Simulation summary

formula  space group  system  functional  remark  result
Ba₂CN₂BrCl  Cm  -  r2SCAN+rVV10  -  G 11.0 GPa; Young modulus 30.3 GPa; Poisson's ratio 0.37; calculated density 4.02 g/cm^3; bulk modulus (K) 37.5 GPa; universal elastic anisotropy index 1.5
IrRuLaSi₂  I4̄m2  -  r2SCAN meta-GGA  -  N(E_F) with SOC 0.45 per eV per atom; cohesive energy with SOC 6.19 eV atom⁻¹
a-Nb₀.₇Zr₀.₃O₂.₀₁N₀.₂₂–GaN interface  -  -  dielectric-dependent PBE0  a learned potential made the glass  computed E_g of the dielectric 4.305 eV
Cr3N  C2221  -  r2SCAN meta-GGA  -  avg. Bader charge (Cr) 0.56 e; avg. Bader charge (N) -1.69 e
BiRhTe  Pmn21  -  r2SCAN meta-GGA  -  real part of the dielectric function at 633 nm 10; imaginary part of the dielectric constant at a wavelength of 633 nm 29
OsScGe  P6̄2m  -  DFT (PBEsol)  -  net magnetization 0.0 μB/atom
tetragonal strontium titanium trioxide  -  interstitial ruthenium diffusion, net charge +4, unpaired electrons: 2  RPA+ on r2SCAN's orbitals  The search reached its limit of time before it had tried every likely hop, so a lower path is likelier than usual; The test that the top is a first-order saddle didn't settle; this method missed its lab check  E_m (3D) 0.52 eV
Rb₂Sn(OH)₆ (rubidium hexahydroxostannate(IV))  R3̄  -  r2SCAN meta-GGA  -  E_above_hull 0.0 meV/atom; cohesive energy (E_coh) 3.82 eV atom⁻¹; calculated density 3.81 g/cm^3; ΔH_f (incl. SOC) -1.436 eV atom⁻¹